Computed values

## (NH4)2V3O8 (space group P4bm)
r²SCAN+U+rVV10 results
magnetic moment: 1.00 μB per formula unit